Computed values

Q: What does r2SCAN+rVV10 give for ordered In₀.₆Ga₀.₄P₀.₆As₀.₄ [Imm2]?
A: The unit cell volume (20 atoms) is 484.6 Å³ and the volume per atom is 24.23 Å³.

Task: estimate the r²SCAN result for PdNi₂RhO₆ [R3].
Answer: unit cell volume (hexagonal axes, Z = 3) 301.5 Å³

Q: What does GGA-PBEsol give for Zr8Sn3Ge [P422]?
A: The unit cell volume is 258.5 Å³ and the number of formula units Z is 1.

Q: What does r²SCAN give for ilmenite-type LiAsO3 [R-3]?
A: The unit cell volume (hexagonal axes) is 284.7 Å³ and the number of atoms in the cell is 30.

Task: estimate the BLYP result for ordered Ca₂AsCl₀.₅I₀.₅ [R3̄m].
Answer: unit-cell volume (hexagonal axes, 24 atoms) 731.8 Å³

Task: estimate the GGA-PBEsol result for KAlS2 [P-4m2].
Answer: unit cell volume 102.8 Å³ and number of atoms in the cell 4

Q: What does GGA-PBE give for WRh3 [P63/mmc]?
A: The unit cell volume (8 atoms) is 114.7 Å³.

Q: What does HSE12s give for BaCa₃Rh₆Cu₂ [R3m]?
A: The conventional cell volume (hexagonal axes) is 646.1 Å³ and the number of formula units Z is 3.